Calculated properties

1. tetragonal NiPt$_{6}$Zn (P4/mmm): r²SCAN energy above the convex hull 12 meV atom⁻¹, E$_{coh}$ 5.25 eV/atom, density of states at the Fermi level 1.10 per eV per atom, bare linear specific-heat coefficient γ$_{b}$ 20.72 mJ/(mol K²), calculated density 18.49 g/cm³, ΔH$_{f}$ (incl. SOC) -0.210 eV/atom
2. tetragonal Hf$_{4}$NiGe (I422): r²SCAN energy above the convex hull 54 meV atom⁻¹, E$_{coh}$ 6.13 eV/atom, density of states at the Fermi level 1.21 per eV per atom, bare linear specific-heat coefficient γ$_{b}$ 17.10 mJ/(mol K²), calculated density 12.59 g/cm³, ΔH$_{f}$ (incl. SOC) -0.476 eV/atom
3. monoclinic Zr$_{2}$Te (C2/m): r²SCAN energy above the convex hull 94 meV atom⁻¹, E$_{coh}$ 5.20 eV/atom, density of states at the Fermi level 0.49 per eV per atom, bare linear specific-heat coefficient γ$_{b}$ 3.45 mJ/(mol K²), calculated density 7.34 g/cm³, ΔH$_{f}$ (incl. SOC) -0.642 eV/atom
4. monoclinic Rb$_{2}$NaPaTe$_{4}$ (P2/m): r²SCAN+rVV10 vibrational entropy at 50 K 80.8 J/(mol K), vibrational entropy at 100 K 182.4 J/(mol K), vibrational entropy at 200 K 308.8 J/(mol K), vibrational entropy at 298 K 386.4 J/(mol K), vibrational entropy at 600 K 524.8 J/(mol K), vibrational entropy at 1000 K 626.4 J/(mol K)
5. La6RuRhIr2 (R3): r²SCAN energy above the convex hull 36 meV atom⁻¹, E$_{coh}$ 5.55 eV/atom, density of states at the Fermi level 0.50 per eV per atom, bare linear specific-heat coefficient γ$_{b}$ 11.7 mJ/(mol K²), calculated density 8.01 g/cm³, ΔH$_{f}$ (incl. SOC) -0.574 eV/atom
6. tetragonal Ti$_{2}$CuPd$_{5}$ (I4/mmm): PBEsol+DMFT coefficient of the T-linear term in the electronic heat capacity 38.040 mJ/(mol K²)
7. tetragonal Nb$_{2}$In (I4/mmm): r²SCAN energy above the convex hull 43 meV atom⁻¹, E$_{coh}$ 5.14 eV/atom, density of states at the Fermi level 0.68 per eV per atom, bare linear specific-heat coefficient γ$_{b}$ 4.83 mJ/(mol K²), calculated density 8.59 g/cm³
8. HfFeB3 (Cmcm): r²SCAN energy above the convex hull 102 meV atom⁻¹, E$_{coh}$ 6.57 eV/atom, density of states at the Fermi level 0.21 per eV per atom, bare linear specific-heat coefficient γ$_{b}$ 2.40 mJ/(mol K²), calculated density 9.49 g/cm³, ΔH$_{f}$ (incl. SOC) -0.646 eV/atom
9. rhombohedral CrTe$_{2}$F (R-3m): r²SCAN+rVV10 energy above the convex hull 596 meV atom⁻¹, E$_{coh}$ 3.05 eV/atom, density of states at the Fermi level 0.40 per eV per atom, bare linear specific-heat coefficient γ$_{b}$ 3.76 mJ/(mol K²), calculated density 5.21 g/cm³, ΔH$_{f}$ (incl. SOC) -0.641 eV/atom
10. HfFe4Pd (F-43m): PBEsol+DMFT coefficient of the T-linear term in the electronic heat capacity 176.88 mJ/(mol K²)
11. hcp Cd (P63/mmc), spin-orbit: if heavy: r²SCAN with the coupling to phonons γ (r2SCAN, with SOC correction if any) 1.04 mJ/(mol K²); vs expt.: Sommerfeld coefficient 0.69 mJ/(mol K²) (hexagonal)
12. cubic K$_{2}$AgPdF$_{6}$ (Fm-3m): r²SCAN energy above the convex hull 13 meV atom⁻¹, E$_{coh}$ 3.50 eV/atom, density of states at the Fermi level 0.13 per eV per atom, bare linear specific-heat coefficient γ$_{b}$ 3.1 mJ/(mol K²), calculated density 4.24 g/cm³